Simulation summary

We ran PBE on Ag1 Na3 O2 (space group Ibam) and found that its net magnetic moment μ is 0.00 μB/atom. When Br1 Cl14 P3 (space group I4/m) is calculated with r2SCAN+D4, the net magnetic moment μ is 0.00 μB/atom. When NaNiMnO4 (space group P-1) is calculated with r2SCAN+rVV10 (remark: the magnetic order is undecided), the net magnetic moment μ is 0.29 μB/atom. We ran HSE06 on α-Li$_{3}$BN$_{2}$ and found that its net magnetic moment μ is 0.00 μB/atom.